DFT results

We ran r2SCAN meta-GGA on Sc3InB4 (Pmmm) and found that its average interband dielectric loss factor ε″ over the 800–2500 nm band is 20.

We ran r²SCAN+rVV10 on a C interstitial in ordered Mg0.25Hg0.25Zn0.5Se (I-42m) and found that its binding energy E_b of one inserted C atom is -5.10 eV, its ΔV_rel(C_i) is 13.8 Å³ and its ΔM_tot of the cell on adding one C atom is 2 μB.